{"formula": "MoCu2B4", "sg": "Immm", "xc": "DFT-PBEsol", "unit cell volume [Å³]": 123.0, "number of formula units Z": 2}
{"formula": "CoRuCuAl2", "sg": "No. 99", "xc": "PET-MAD-S 1.6 (machine-learned potential)", "volume of the conventional unit cell [Å³]": 122.9, "number of formula units Z": 2, "volume per atom [Å³]": 12.29}